rhombohedral KAuCd4As2 [R-3m] | PBE | net moment 0.0 μB per atom
Fe3NiAs4 [Pm] | r2SCAN | net moment 0.2 μB per atom
tetragonal VBrCl [I41md] | r²SCAN+U | net moment 0.0 μB per atom
CuZnSeBr [Pmmn] | r²SCAN+D4 | net moment 0.0 μB per atom
monoclinic Li3MnF6 [C2/m] | r²SCAN+U (remark: the magnetic order is undecided) | net moment 0.0 μB per atom
orthorhombic TaBr2F2 [Cmmm] | rev-vdW-DF2 | net moment 0.0 μB per atom
PbHgS2 [P3m1] | HSE06+D3 | net moment 0.0 μB per atom
orthorhombic RbCrVF6 [Imma] | r2SCAN | net moment 0.7 μB per atom
rhombohedral YThSe2 [R-3m] | r2SCAN (remark: the magnetic order is undecided) | net moment 0.0 μB per atom
rhombohedral Mn2NI [R-3m] | r2SCAN | net moment 0.0 μB per atom
CaTaO2N [Cc] | r2SCAN | net moment 0.0 μB per atom
LiY2Ru2I3 [P21/m] | r²SCAN+rVV10 | net moment 0.0 μB per atom
hexagonal MnFeP [P63mc] | r2SCAN | net moment 0.0 μB per atom
Ba2CdTe3 [Pnma] | r2SCAN | net moment 0.0 μB per atom
tetragonal Fr2TeI4Br2 [I4/mmm] | r²SCAN+rVV10 | net moment 0.0 μB per atom
orthorhombic cyanogen chloride [Pmmn] | optB86b-vdW | net moment 0.0 μB per atom